DFT results

GaSe grown at 500 °C (anion share 1) with Cd at a doping level of 10^16.1 cm⁻³
functional: HSE06 defect energies in mass-action equilibrium
remark: an upper limit
log10 of the compensating charge per cm³: 12

Ge with 50% Si, doped with 10^19.2 cm⁻³ B, grown at 900 °C
functional: HSE (25% exact exchange in Si, 33% in Ge) defect energies in mass action
remark: an upper limit
log10 of the compensating charge per cm³: 12

WS2 grown at 775 °C (anion share 0.6) with Sb at a doping level of 10^15.7 cm⁻³
functional: VASP (PBEsol with hybrid band edges)
remark: an upper limit
log10 of the compensating charge per cm³: 12

BAs grown at 900 °C (anion share 0.2) with Be at a doping level of 10^18.78 cm⁻³
functional: HSE (25% exact exchange, 33% in cubic BN) defect energies in mass action
remark: an upper limit
log10 of the compensating charge per cm³: 12

SnS grown at 300 °C (anion share 1) with Na at a doping level of 10^18.6 cm⁻³
functional: VASP (PBEsol with hybrid band edges)
remark: an upper limit
log10 of the compensating charge per cm³: 12

800 °C-grown Ge with 10^20.07/cm³ Ga doping
functional: our DFT code (r²SCAN)
remark: an upper limit
log10 of the compensating charge per cm³: 12

GaAs with 5% GaP, doped with 10^16 cm⁻³ Zn, grown at 700 °C with anion share 0.2 and 10^−2 bar of hydrogen, annealed at 500 °C
functional: our DFT code (r²SCAN)
remark: an upper limit
log10 of the compensating charge per cm³: 12

GaP grown in a hydrogen ambient (10^−2 bar, 700 °C, anion share 0.55) with Zn at a doping level of 10^17.1 cm⁻³ and given a post-growth anneal at 500 °C
functional: HSE (33% exact exchange) defect energies in mass action
remark: an upper limit
log10 of the compensating charge per cm³: 12

GeSi grown at 800 °C with 10% Si and Ga doping of 10^20.11 cm⁻³
functional: our DFT code (r²SCAN)
remark: an upper limit
log10 of the compensating charge per cm³: 12

GaSb grown at 525 °C (anion share 0.45) with Cd at a doping level of 10^19 cm⁻³
functional: HSE (33% exact exchange) defect energies in mass action
remark: an upper limit
log10 of the compensating charge per cm³: 12

Cu2O grown at 830 °C (anion share 1) with Na at a doping level of 10^18 cm⁻³
functional: HSE06 defect energies in mass-action equilibrium
log10 of the compensating charge per cm³: 13.65

GaSb, doped with 10^19 cm⁻³ Be, grown at 500 °C with anion share 0.2
functional: our DFT code (r²SCAN)
remark: an upper limit
log10 of the compensating charge per cm³: 12

WS2 grown at 900 °C (anion share 0) with Nb at a doping level of 10^17 cm⁻³
functional: VASP (PBEsol with hybrid band edges)
remark: an upper limit
log10 of the compensating charge per cm³: 12

45% ZnTe-alloyed MgTe:Li (N_Li = 10^17.35 cm⁻³, T_growth = 1000 °C, anion share = 1)
functional: our DFT code (r²SCAN)
log10 of the compensating charge per cm³: 15.46
supersaturation: -1.14 eV

900 °C-grown Si with 10^19.63/cm³ Ga doping
functional: our DFT code (r²SCAN)
remark: an upper limit
log10 of the compensating charge per cm³: 12

WSe2 grown in a hydrogen ambient (10^−3.5 bar, 600 °C, anion share 0.3) with Nb at a doping level of 10^17.1 cm⁻³ and given a post-growth anneal at 425 °C
functional: VASP (PBEsol)
remark: an upper limit
log10 of the compensating charge per cm³: 12

CuGaO2–CuScO2 alloy (35% CuScO2) doped with Na to 10^16 cm⁻³, grown at 950 °C, anion share 0.5, copper share 0.6 and a hydrogen partial pressure of 10^0 bar, with a post-growth anneal at 500 °C
functional: our DFT code (r²SCAN)
remark: hydrogen from H2 or its compound with the anion, whichever gives it the lower chemical potential
log10 of the compensating charge per cm³: 15.32

InAs incorporating 47% GaAs and 10^16.1 zinc atoms per cm³, grown at 750 °C with anion share 0.2 under a hydrogen pressure of 10^−1 bar and subsequently heat-treated at 400 °C
functional: our DFT code (r²SCAN)
remark: an upper limit
log10 of the compensating charge per cm³: 12

10% CdTe-alloyed ZnTe:P (N_P = 10^17.75 cm⁻³, T_growth = 700 °C, anion share = 0.2)
functional: our DFT code (r²SCAN)
remark: an upper limit
log10 of the compensating charge per cm³: 12

Mg-doped CuGaO2 (10^18.5 cm⁻³) grown at 1100 °C with an anion share of 1 and a Cu share of 1
functional: our DFT code (r²SCAN)
log10 of the compensating charge per cm³: 16.17

GaAs grown in a hydrogen ambient (10^−1 bar, 720 °C, anion share 0.5) with Zn at a doping level of 10^17.85 cm⁻³ and given a post-growth anneal at 400 °C
functional: HSE (33% exact exchange) defect energies in mass action
remark: an upper limit
log10 of the compensating charge per cm³: 12

900 °C-grown Ge with 10^17/cm³ Be doping
functional: VASP (PBEsol with hybrid band edges)
remark: an upper limit
log10 of the compensating charge per cm³: 12

InAs with 47% GaAs, doped with 10^17.3 cm⁻³ Be, grown at 500 °C with anion share 0.7
functional: our DFT code (r²SCAN)
remark: an upper limit
log10 of the compensating charge per cm³: 12

c-BN:Be ([Be] = 10^19.4 cm⁻³, growth temperature 1700 °C, anion share 1)
functional: our DFT code (r²SCAN)
remark: an upper limit
log10 of the compensating charge per cm³: 12

beryllium-doped CuGaS2 with a dopant concentration of 10^18.5 cm⁻³, annealed at 375 °C after growth at 950 °C, an anion share of 1, a copper share of 1 and a hydrogen partial pressure of 10^−1.5 bar
functional: HSE (33% exact exchange) defect energies with mass action
remark: hydrogen from H2 or its compound with the anion, whichever gives it the lower chemical potential
log10 of the compensating charge per cm³: 17.53
supersaturation: -0.565 eV